Computed values

Within r2SCAN+rVV10, a (0001)-oriented surface of Lu₂Se₂S in R-3m, No. 166 is found to have a VBM depth below vacuum (semi-local functional) of 6.79 eV and a depth of the conduction band minimum below the vacuum level in semilocal DFT of 5.02 eV. Within r2SCAN+rVV10, a (100)-oriented surface of magnesium carbonate (MgCO₃) in Pnma, No. 62 is found to have a VBM depth below vacuum (semi-local functional) of 7.36 eV and a depth of the conduction band minimum below the vacuum level in semilocal DFT of 2.21 eV. Within r2SCAN+rVV10, a (0001)-oriented surface of lithium hexachlorohafnate (Li₂HfCl₆) in R-3, No. 148 is found to have a VBM depth below vacuum (semi-local functional) of 8.32 eV and a depth of the conduction band minimum below the vacuum level in semilocal DFT of 3.85 eV. Within r2SCAN+rVV10, the (130) surface of NaYHgS3 in Cmcm (remark: the crystal distorts in a learned potential) is found to have a VBM depth below vacuum (semi-local functional) of 5.27 eV and a depth of the conduction band minimum below the vacuum level in semilocal DFT of 3.39 eV.